{"compound": "triclinic ordered TiSnTe1.5S0.5Se2", "space_group": "P1, #1", "system": "[010], [001] shear strain component = +3.6%", "method": "r²SCAN", "lowest q = 0 optical phonon frequency ν_opt (minus sign if imaginary) [cm⁻¹]": 30.59}
{"compound": "hexagonal LuGaO3", "space_group": "P63cm, #185", "method": "r²SCAN", "static dielectric constant ε0": 12.1}
{"compound": "tetragonal Rb3TiF7", "space_group": "P4/mbm, #127", "method": "r²SCAN", "first-order pressure coefficient of the electronic gap [meV/GPa]": -13.1, "computed V(dE_g/dV) [eV]": 0.38, "computed derivative of the smallest direct gap with respect to ln V [eV]": 0.38, "bulk modulus [GPa]": 28.7}
{"compound": "Hf3VRh2", "space_group": "P4/mmm", "method": "r²SCAN", "bulk modulus [GPa]": 160}
{"compound": "monoclinic NaCrHfTe4", "space_group": "Cm, #8", "system": "AFM, alternating (001) planes", "method": "r²SCAN+rVV10", "remark": "doubtful: it includes the strain energy of another functional's geometry", "E − E(FM start) [meV per Cr atom]": -9.33}
{"compound": "orthorhombic CsTmZnSe3", "space_group": "Cmcm, #63", "method": "r²SCAN and r²SCAN+rVV10", "ε∞": 5.05, "lattice contribution to the static dielectric constant": 5.22, "index of refraction (n)": 2.25, "birefringence magnitude": 0.300, "reflectance in the transparent region below the gap": 0.147, "electronic polarizability volume [Å³ per formula unit]": 23.8}
{"compound": "monoclinic Cu5Zn", "space_group": "C2/m, #12", "method": "r²SCAN", "R(450 nm) [%]": 58, "R(550 nm) [%]": 70, "R(633 nm) [%]": 87, "R(650 nm) [%]": 90}
{"compound": "monoclinic Sc5SbSe5", "space_group": "C2/m, #12", "method": "r²SCAN", "remark": "metallic, and in good metals electrons carry most of the heat", "K/G": 1.51, "longitudinal wave speed cL [km s⁻¹]": 5.17, "transverse acoustic velocity [km s⁻¹]": 3.07, "average sound speed v_avg [km s⁻¹]": 3.40, "Debye temperature (ΘD) [K]": 356, "minimum lattice thermal conductivity κ_min [W/m·K]": 0.78}
{"compound": "tetragonal Ba2AuGa3Sn4", "space_group": "P-4m2, #115", "method": "r²SCAN", "Ba 5d partial density of states at the Fermi level per eV per Ba atom": 0.22, "Au 5d partial density of states at the Fermi level per eV per Au atom": 0.069, "Ga 4s partial density of states at the Fermi level per eV per Ga atom": 0.078, "Ga 4p partial density of states at the Fermi level per eV per Ga atom": 0.19, "Sn 5s partial density of states at the Fermi level per eV per Sn atom": 0.049, "Sn 5p partial density of states at the Fermi level per eV per Sn atom": 0.32}
{"compound": "MgCu2SiS4", "space_group": "Pmn21", "system": "-2.4% biaxial strain in the (010) plane", "method": "r²SCAN", "largest S–ligand distance in the first coordination shell [angstrom]": 2.438, "strain along the (010) plane normal [%]": 2.438}
{"compound": "BeO", "space_group": "P42/mnm", "system": "-1% biaxial strain in the (110) plane", "method": "DFT-LDA", "computed min. direct gap [eV]": 7.280, "experiment": "unstrained BeO (P63mc): band gap = 10.4 eV"}
{"compound": "tetragonal AgInI4", "space_group": "I-4, #82", "method": "HSE", "computed minimum direct energy gap [eV]": 2.82, "computed SOC-corrected band gap [eV]": 2.49}
{"compound": "Zr2Ti2CoIrSi4", "space_group": "C222", "method": "HSE12s", "net magnetic moment μ [Bohr magnetons per atom]": 0.23}
{"compound": "triclinic C16H30CrO4P2", "space_group": "P-1, #2", "method": "r²SCAN+rVV10", "K/G": 1.94, "longitudinal wave speed cL [km s⁻¹]": 3.68, "transverse acoustic velocity [km s⁻¹]": 2.03, "average sound speed v_avg [km s⁻¹]": 2.26, "Debye temperature (ΘD) [K]": 326, "minimum lattice thermal conductivity κ_min [W/m·K]": 1.0}
{"compound": "Na4Pu3HfS8", "space_group": "R-3m", "method": "r²SCAN", "worst-axis resistivity scaling figure of merit ρ0 × λ [×10⁻¹⁶ Ω m²]": 528, "transport spin polarisation [%]": 100}
{"compound": "monoclinic Co2TeO3", "space_group": "C2/c, #15", "system": "temperature: 300 K", "method": "r²SCAN+U", "phonon thermal conductivity [W/m·K]": 4.6, "isotope-pure lattice thermal conductivity (LTC) [W/m·K]": 4.6, "κL at 100 nm grain size [W/m·K]": 3.0, "lattice thermal diffusivity (D_lat) [mm²/s]": 1.9, "isochoric heat capacity per unit volume [MJ/(m³ K)]": 2.43, "anharmonic phonon linewidth as a percentage of phonon frequency (weighted by heat capacity)": 2.7}
{"compound": "wurtzite gallium monophosphide", "method": "MACE-MPA-0+D3(BJ) (machine-learned potential)", "C44 [GPa]": 33.54, "ν_VRH": 0.294, "theoretical Vickers hardness (Hv, empirical model) [GPa]": 6.129, "longitudinal sound velocity vl (polycrystalline) [km s⁻¹]": 5.819, "polycrystalline transverse sound velocity [km s⁻¹]": 3.143, "Debye temperature ΘD from the average sound velocity [K]": 382.5, "experiment": "GaP (F-43m): Poisson's ratio = 0.31 (single crystal), longitudinal speed of sound = 6.32 km/s (298 K), transverse speed of sound = 3.75 km/s, Debye temperature = 446 K (300 K); GaP (zincblende, F-43m): hardness = 940 kgf/mm²"}
{"compound": "tetragonal CeAg2UO2Se2", "space_group": "P4mm, #99", "method": "r²SCAN", "Ag 4d partial density of states at the Fermi level per eV per Ag atom": 0.007, "Ce 5d partial density of states at the Fermi level per eV per Ce atom": 0.13, "Ce 4f partial density of states at the Fermi level per eV per Ce atom": 0.64, "U 6d partial density of states at the Fermi level per eV per U atom": 0.079, "U 5f partial density of states at the Fermi level per eV per U atom": 0.46, "O 2p partial density of states at the Fermi level per eV per O atom": 0.018}
{"compound": "trigonal ScGaAlN3", "space_group": "P3m1, #156", "system": "under uniaxial strain of +1% in the [1-100] direction", "method": "GGA-PBEsol", "lowest q = 0 optical phonon frequency ν_opt (minus sign if imaginary) [cm⁻¹]": 124.6, "lattice thermal conductivity at 300 K, averaged over x, y and z [W/m·K]": 9.486, "basal-plane (⊥ c) lattice thermal conductivity at T = 300 K [W/m·K]": 10.58, "c-axis κ_lat at 300 K [W/m·K]": 7.299, "directionally averaged lattice thermal conductivity at 300 K without isotope scattering [W/m·K]": 9.516}
{"compound": "Im-3m Ta(110) on Pm-3m SrTiO3(100)", "method": "r²SCAN+rVV10 with HSE06 band edges", "remark": "this method failed a lab check: a barrier's change between two metals on one substrate", "electron injection barrier [eV]": 0.175, "hole injection barrier [eV]": 3.16}
{"compound": "Sc4PN2", "space_group": "Cmcm", "method": "r²SCAN", "C44 [GPa]": 92.5, "C55 [GPa]": 110, "C66 [GPa]": 113}
{"compound": "tetragonal PtPd2Au", "space_group": "P4/mmm, #123", "method": "PET-OMat-S (machine-learned potential)", "C44 [GPa]": 56.39, "ν_VRH": 0.395, "longitudinal sound velocity vl (polycrystalline) [km s⁻¹]": 3.778, "polycrystalline transverse sound velocity [km s⁻¹]": 1.571, "Debye temperature ΘD from the average sound velocity [K]": 210.2}
{"compound": "cubic Rb2KHoF6", "space_group": "Fm-3m, #225", "method": "r²SCAN", "remark": "4f levels left out", "ΔE_hull [meV/atom]": 29, "density [g/cc]": 4.05}
{"compound": "monoclinic NaH3Co2Mo2O10", "space_group": "C2/m, #12", "method": "GGA-PBEsol", "computed ε(lowest unoccupied) − ε(highest occupied) [eV]": 0.210}